First-principles data

Q: What does r²SCAN+rVV10 give for cubic Ir3 Os1 (Pm-3m)?
A: The computed band-gap energy is 0.00 eV.

Task: estimate the TASK result for cubic VC ([110], [001] shear strain component = +1.12%).
Answer: computed band-gap energy 0.00 eV
Measurements on unstrained VC (NaCl type, Fm-3m) find a band gap of 0 eV (a metal, no gap).

Task: estimate the HSE06 result for trigonal As1 Ga4 N3 (P3m1) (+3% [1-100] uniaxial strain, lateral dimensions fixed).
Answer: computed band-gap energy 0.00 eV

Q: What does r²SCAN0 give for β-SrCN$_2$ (structure relaxed at the r²SCAN level)?
A: The computed band-gap energy is 5.23 eV.